Simulation summary

Tl2Ba2AgO6 (I4/mmm) / r2SCAN meta-GGA / unit cell volume 381.3 Å³ / number of formula units Z 2 / volume per atom 17.33 Å³